With PBEsol+DMFT, we obtain for ReVAs (P4/nmm, #129) a linear specific heat coefficient γ of 5.514 mJ/(mol K²).
Calculations on PtHfSi (P-62m, #189) with r2SCAN meta-GGA yield a softest optical mode frequency at q = 0 (negative if unstable) of 57.71 cm-1, a mean linear thermal expansivity at 300 K of 8.548 ×10⁻⁶ K⁻¹, a heat-capacity-weighted average of the mode Grüneisen parameters at 300 K of 2.187, an isobaric heat capacity at 300 K of 69.81 J/(mol K) and a S(298.15 K) of 99.84 J/(mol K).
With r2SCAN+rVV10, we obtain for PdRb2Se2 (Immm, #71) a phonon entropy Sph(50 K) of 38.0 J/(mol K), a phonon entropy Sph(100 K) of 94.5 J/(mol K), a phonon entropy Sph(200 K) of 170.0 J/(mol K), a phonon entropy Sph(298 K) of 217.5 J/(mol K), a phonon entropy Sph(600 K) of 303.0 J/(mol K) and a phonon entropy Sph(1000 K) of 366.5 J/(mol K).
With r2SCAN meta-GGA, we obtain for InZn3Ca2 (Cm, #8) a convex hull distance ΔE_hull of 7 meV per atom, an atomization energy per atom of 2.22 eV atom⁻¹, a DOS at the Fermi level of 0.42 per eV per atom, a bare Sommerfeld coefficient of 5.88 mJ/(mol K²) and a density ρ of 4.86 g cm⁻³.
With r2SCAN meta-GGA, we obtain for Ta5NbW6 (Immm) a convex hull distance ΔE_hull of 15 meV per atom, an atomization energy per atom of 7.92 eV atom⁻¹, a DOS at the Fermi level of 0.75 per eV per atom, a bare Sommerfeld coefficient of 21.2 mJ/(mol K²), a density ρ of 17.32 g cm⁻³ and a spin-orbit-corrected formation energy per atom of -0.084 eV atom⁻¹.
Calculations on Ba8SrGa2 (C2/m) with r2SCAN meta-GGA yield a convex hull distance ΔE_hull of 41 meV per atom, an atomization energy per atom of 2.32 eV atom⁻¹, a DOS at the Fermi level of 0.71 per eV per atom, a bare Sommerfeld coefficient of 18.5 mJ/(mol K²) and a density ρ of 3.90 g cm⁻³.
Calculations on PdCdF6 (R-3, #148) with r2SCAN meta-GGA yield a phonon entropy Sph(50 K) of 24.8 J/(mol K), a phonon entropy Sph(100 K) of 67.2 J/(mol K), a phonon entropy Sph(200 K) of 145.6 J/(mol K), a phonon entropy Sph(298 K) of 206.4 J/(mol K), a phonon entropy Sph(600 K) of 331.2 J/(mol K) and a phonon entropy Sph(1000 K) of 429.6 J/(mol K).
With r2SCAN+rVV10, we obtain for amorphous GeTe6 (remark: a learned potential made the glass) a vibrational contribution to the entropy at 300 K of 6.01 k_B per atom and a phonon zero-point energy of 18.0 meV per atom.
With r2SCAN meta-GGA, we obtain for NiMg2Sc (Cmcm, #63) a convex hull distance ΔE_hull of 66 meV per atom, an atomization energy per atom of 3.20 eV atom⁻¹, a DOS at the Fermi level of 0.69 per eV per atom, a bare Sommerfeld coefficient of 6.48 mJ/(mol K²) and a density ρ of 3.33 g cm⁻³.
Calculations on monoclinic titanium monoxide (TiO) (C2/m, #12) with r2SCAN+U yield a phonon entropy Sph(50 K) of 0.8 J/(mol K), a phonon entropy Sph(100 K) of 5.2 J/(mol K), a phonon entropy Sph(200 K) of 20.0 J/(mol K), a phonon entropy Sph(298 K) of 34.0 J/(mol K), a phonon entropy Sph(600 K) of 64.4 J/(mol K) and a phonon entropy Sph(1000 K) of 88.8 J/(mol K). When it is measured, the standard entropy is 34.7 J/(mol K) (monoclinic, 298 K).
Calculations on NiCoCaB2 (I-4m2, #119) with r2SCAN meta-GGA yield a convex hull distance ΔE_hull of 48 meV per atom, an atomization energy per atom of 5.10 eV atom⁻¹, a DOS at the Fermi level of 0.33 per eV per atom, a bare Sommerfeld coefficient of 3.85 mJ/(mol K²) and a density ρ of 4.86 g cm⁻³.
Calculations on Mg5Y3 (Cmmm, #65) with r2SCAN meta-GGA yield a convex hull distance ΔE_hull of 22 meV per atom, an atomization energy per atom of 2.70 eV atom⁻¹, a DOS at the Fermi level of 0.69 per eV per atom, a bare Sommerfeld coefficient of 13.04 mJ/(mol K²) and a density ρ of 3.04 g cm⁻³.
Calculations on Al3Cr2W4C3 (C2/c, #15) with r2SCAN meta-GGA yield a convex hull distance ΔE_hull of 134 meV per atom, an atomization energy per atom of 6.09 eV atom⁻¹, a DOS at the Fermi level of 0.40 per eV per atom, a bare Sommerfeld coefficient of 11.3 mJ/(mol K²), a density ρ of 10.37 g cm⁻³ and a spin-orbit-corrected formation energy per atom of -0.041 eV atom⁻¹.
Calculations on TiIn3Y3Te8 (R-3m, #166) with r2SCAN+rVV10 yield a phonon entropy Sph(50 K) of 130 J/(mol K), a phonon entropy Sph(100 K) of 312 J/(mol K), a phonon entropy Sph(200 K) of 544 J/(mol K), a phonon entropy Sph(298 K) of 690 J/(mol K), a phonon entropy Sph(600 K) of 948 J/(mol K) and a phonon entropy Sph(1000 K) of 1138 J/(mol K).
With r2SCAN meta-GGA, we obtain for Cd2KFr3F9 (P-3m1, #164) a convex hull distance ΔE_hull of 2 meV per atom, a DOS at the Fermi level of 0.28 per eV per atom, a bare Sommerfeld coefficient of 10.1 mJ/(mol K²), a density ρ of 6.21 g cm⁻³ and a spin-orbit-corrected formation energy per atom of -2.585 eV atom⁻¹.
Calculations on Al5InMn3 (P4/nmm, #129) (element: In) with PET-OMat, harmonic, on a structure that the potential relaxed and DFT didn't yield an upper-to-lower edge frequency ratio of the lowest phonon band gap (machine-learning potential, 1 if no gap) of 1, an EZP (ML potential) of 41.7 meV per atom, a vibrational entropy at 298 K from a machine-learning potential of 246.6 J/(mol K), a MLIP-predicted mean indium phonon frequency of 71 cm-1 and a mean force constant of In from a machine-learned potential of 42 N/m.
With r2SCAN meta-GGA, we obtain for Pd3Sr2Si2 (C2/m, #12) a convex hull distance ΔE_hull of 76 meV per atom, an atomization energy per atom of 4.32 eV atom⁻¹, a DOS at the Fermi level of 0.23 per eV per atom, a bare Sommerfeld coefficient of 3.78 mJ/(mol K²) and a density ρ of 6.16 g cm⁻³.
Calculations on PtV6Si (Pm-3, #200) with PET-OMAD-S (machine-learned potential) yield a softest optical mode frequency at q = 0 (negative if unstable) of 145.9 cm-1, a mean linear thermal expansivity at 300 K of 7.508 ×10⁻⁶ K⁻¹, a heat-capacity-weighted average of the mode Grüneisen parameters at 300 K of 1.596, an isobaric heat capacity at 300 K of 182.32 J/(mol K) and a S(298.15 K) of 206.56 J/(mol K).
With r2SCAN meta-GGA, we obtain for Al2ZrHf (Amm2, #38) a convex hull distance ΔE_hull of 33 meV per atom, an atomization energy per atom of 5.29 eV atom⁻¹, a DOS at the Fermi level of 0.55 per eV per atom, a bare Sommerfeld coefficient of 5.16 mJ/(mol K²), a density ρ of 7.00 g cm⁻³ and a spin-orbit-corrected formation energy per atom of -0.485 eV atom⁻¹.
With r2SCAN meta-GGA, we obtain for CaPd4Sn6 (I-42m) a convex hull distance ΔE_hull of 85 meV per atom, an atomization energy per atom of 3.90 eV atom⁻¹, a DOS at the Fermi level of 0.53 per eV per atom, a bare Sommerfeld coefficient of 13.9 mJ/(mol K²), a density ρ of 7.86 g cm⁻³ and a spin-orbit-corrected formation energy per atom of -0.439 eV atom⁻¹.
Calculations on CuAgAu4 (Cmmm) with r2SCAN meta-GGA yield a convex hull distance ΔE_hull of 59 meV per atom, an atomization energy per atom of 3.41 eV atom⁻¹, a DOS at the Fermi level of 0.28 per eV per atom, a bare Sommerfeld coefficient of 3.96 mJ/(mol K²), a density ρ of 15.87 g cm⁻³ and a spin-orbit-corrected formation energy per atom of 0.002 eV atom⁻¹.
With r2SCAN meta-GGA, we obtain for BVO4 (I41/amd) a S(298.15 K) of 60.18 J/(mol K).
Calculations on AgLa8 (I4/mmm, #139) with r2SCAN meta-GGA yield a convex hull distance ΔE_hull of 76 meV per atom, an atomization energy per atom of 3.80 eV atom⁻¹, a DOS at the Fermi level of 1.37 per eV per atom, a bare Sommerfeld coefficient of 28.98 mJ/(mol K²) and a density ρ of 6.62 g cm⁻³.
Calculations on AgGaTe2 (P-4m2) with DFT (PBEsol) yield a softest optical mode frequency at q = 0 (negative if unstable) of 37.02 cm-1, a mean linear thermal expansivity at 300 K of 6.309 ×10⁻⁶ K⁻¹, a heat-capacity-weighted average of the mode Grüneisen parameters at 300 K of 0.689, an isobaric heat capacity at 300 K of 97.04 J/(mol K) and a S(298.15 K) of 178.24 J/(mol K). In the lab, AgGaTe2 (I-42d) shows a linear thermal expansion coefficient of 4.2 10⁻⁶/K and a standard entropy of 186.8 J/(mol K) (298 K, EMF).
Calculations on AlAu2BaSe4 (I222, #23) with r2SCAN+rVV10 yield a convex hull distance ΔE_hull of 57 meV per atom, an atomization energy per atom of 4.00 eV atom⁻¹, a DOS at the Fermi level of 0.31 per eV per atom, a bare Sommerfeld coefficient of 5.84 mJ/(mol K²), a density ρ of 7.06 g cm⁻³ and a spin-orbit-corrected formation energy per atom of -0.937 eV atom⁻¹.
Calculations on Fe2B (diiron boride) (I4/mcm, #140) with PBEsol+DMFT yield a linear specific heat coefficient γ of 35.43 mJ/(mol K²). Measurements on Fe2B (I4/mcm) find a Sommerfeld coefficient of 10.641 mJ/(mol K²).
With r2SCAN meta-GGA, we obtain for Al3MnZr3Si2 (P-62m, #189) a convex hull distance ΔE_hull of 98 meV per atom, an atomization energy per atom of 5.10 eV atom⁻¹, a DOS at the Fermi level of 0.70 per eV per atom, a bare Sommerfeld coefficient of 14.85 mJ/(mol K²) and a density ρ of 5.11 g cm⁻³.
Calculations on AgRuLa4 (C2/c, #15) with r2SCAN meta-GGA yield a convex hull distance ΔE_hull of 80 meV per atom, an atomization energy per atom of 4.35 eV atom⁻¹, a DOS at the Fermi level of 1.04 per eV per atom, a bare Sommerfeld coefficient of 14.76 mJ/(mol K²) and a density ρ of 6.43 g cm⁻³.
Calculations on PtTiGeSi (Pmn2_1, #31) with PBEsol+DMFT yield a linear specific heat coefficient γ of 4.800 mJ/(mol K²).
Calculations on NbZr3N4 (Pm-3m, #221) with DFT (PBEsol) yield a softest optical mode frequency at q = 0 (negative if unstable) of 161.8 cm-1, a mean linear thermal expansivity at 300 K of 7.050 ×10⁻⁶ K⁻¹, a heat-capacity-weighted average of the mode Grüneisen parameters at 300 K of 2.081, an isobaric heat capacity at 300 K of 161.28 J/(mol K) and a S(298.15 K) of 163.52 J/(mol K).
With r2SCAN meta-GGA, we obtain for Rh3Ti2Zr3 (Immm, #71) a convex hull distance ΔE_hull of 94 meV per atom, an atomization energy per atom of 5.97 eV atom⁻¹, a DOS at the Fermi level of 0.78 per eV per atom, a bare Sommerfeld coefficient of 14.72 mJ/(mol K²) and a density ρ of 8.05 g cm⁻³.
With r2SCAN+rVV10, we obtain for HAsTeO5 (P2_1/c, #14) a phonon entropy Sph(50 K) of 15.2 J/(mol K), a phonon entropy Sph(100 K) of 44.8 J/(mol K), a phonon entropy Sph(200 K) of 101.6 J/(mol K), a phonon entropy Sph(298 K) of 148.8 J/(mol K), a phonon entropy Sph(600 K) of 256.0 J/(mol K) and a phonon entropy Sph(1000 K) of 347.2 J/(mol K).